rVV10 predicts that Ag₇Sn (Fm3̄m) has a unit cell volume (32 atoms) of 606.0 Å³.

DFT-PBEsol predicts that HfNb2N (Cmc21) has a unit cell volume of 243.6 Å³ and a number of formula units Z of 4.

MEAM (force field) predicts that MnCo₂Fe₉ (P4/mmm) has a unit cell volume (Z = 1) of 140.8 Å³ and a volume per atom of 11.74 Å³.

DFT-PBEsol predicts that Ti2Ta2N3 (I4/mmm) has a unit cell volume of 154.7 Å³ and a number of atoms in the cell of 14.

r²SCAN-L predicts that MgCd3Hf4Bi4 (Amm2) has a unit cell volume of 596.9 Å³ and a number of formula units Z of 2.

MACE-MPA-0 (machine-learned potential) predicts that P₂O₂Te (I4/mmm) has a unit cell volume (10 atoms) of 146.5 Å³ and a volume per atom of 14.65 Å³.

r²SCAN+rVV10 gives IrWSe₅ (P2₁) a unit cell volume of 630.3 Å³ and a number of formula units Z of 4.

DFT-r2SCAN gives Lu₃NbO₇ (Cmcm) a unit cell volume (44 atoms) of 549.1 Å³.

PET-OMAD-S (machine-learned potential) predicts that HfZr2N2 (Immm) has a unit cell volume of 140.4 Å³ and a number of formula units Z of 2.

DFT-r2SCAN gives GdRu2CP (Cmcm) a unit cell volume of 294.4 Å³ and a number of formula units Z of 4.

DFT-PBEsol predicts that Au₂Ag₃In₃ (Pmm2) has a unit cell volume of 149.9 Å³ and a number of atoms in the cell of 8.

DFT-r2SCAN gives LiCa₂OsO₆ (P2₁/c) a unit cell volume (Z = 2) of 227.4 Å³.

rev-vdW-DF2 gives HfCl₃ (hafnium(III) chloride) (P6₃/mcm) a unit cell volume (8 atoms) of 204.2 Å³ and a volume per atom of 25.53 Å³.

DFT-r2SCAN gives BaSrHgPb (F4̄3m) a unit cell volume (16 atoms) of 571.8 Å³.

DFT-r2SCAN gives Ag2HgI4 (I-42m) a unit cell volume of 539.0 Å³, a number of formula units Z of 2 and a volume per atom of 38.50 Å³.

DFT-r2SCAN predicts that Hf3Ti (Imm2) has a unit cell volume of 169.2 Å³ and a number of formula units Z of 2.

DFT-PBEsol predicts that Ca₈Pd₃Au₃Zn₂ (Fmm2) has a unit cell volume of 1540 Å³ and a number of atoms in the cell of 64.

PBEsol+SOC predicts that FrCsAgAlCl₆ (F4̄3m) has a unit cell volume of 1040 Å³, a number of formula units Z of 4 and a volume per atom of 26.01 Å³.

PBE0 gives RbKMgF₄ (R3m) a unit cell volume (hexagonal axes) of 424.8 Å³, a number of formula units Z of 3 and a volume per atom of 20.23 Å³.

PBE+D3(BJ) gives SnGeSe4 (C2) a unit cell volume (48 atoms) of 1142 Å³ and a volume per atom of 23.79 Å³.

PET-OMat-S (machine-learned potential) gives ZnSnBi₂ (I4̄2d) a unit cell volume of 581.6 Å³ and a number of formula units Z of 4.

DFT-r2SCAN gives Y₁₅WPt₁₆P₁₆ (Fmm2) a unit cell volume of 3590 Å³, a number of formula units Z of 4 and a volume per atom of 18.70 Å³.

DFT-PBEsol predicts that ordered Mg₀.₅Zn₀.₅S (I4₁/amd) has a unit cell volume (16 atoms) of 265.5 Å³.

DFT (LDA) gives In₄Al₄NAs₇ (R3m) a unit cell volume (hexagonal axes) of 1113 Å³ and a number of formula units Z of 3.